First-principles data

According to DFT (r2SCAN), Ba2(CN2)Cl2 (C2/m) has a bulk modulus B0 of 39 GPa. According to HSE06 + spin-orbit coupling, n-type carriers in tetragonal Na2ZnV2O7 (P-42_1m) (remark: The electrons are so heavy that they may hop rather than move in bands, which the calculation assumes) has a 300 K Seebeck coefficient when doped to 1e+18 carriers per cubic centimeter of -812 uV/K, a 300 K Seebeck coefficient when doped to 1e+19 carriers per cubic centimeter of -614 uV/K, a 300 K Seebeck coefficient when doped to 1e+20 carriers per cubic centimeter of -415 uV/K and a 300 K Seebeck coefficient when doped to 1e+21 carriers per cubic centimeter of -212 uV/K.